PBE run on rhombohedral BiO₆RuTi₂ in R3 finished: unit cell volume (hexagonal axes, 30 atoms) = 352.1 Å³
PBEsol run on monoclinic CGe₅Si₅Sn in Pm finished: unit cell volume (Z = 1) = 242.4 Å³
vdW-DF2 run on tetragonal CaS₂Sn in P4/mmm finished: unit cell volume (4 atoms) = 103.9 Å³, volume per atom = 25.98 Å³
r²SCAN run on trigonal BaBiMoO₆ in P312 finished: unit cell volume (9 atoms) = 149.7 Å³, volume per atom = 16.63 Å³